First-principles data

| Compound | Space group | Method | Result |
|---|---|---|---|
| Zr₂NTe | P4/mmm | SevenNet-0 (machine-learned potential) | conventional cell volume (Z = 1) 76.85 Å³ |
| Ba₃CaZr₄O₁₂ | P4̄2m | DFT-r2SCAN | conventional cell volume 289.6 Å³; number of atoms in the cell 20 |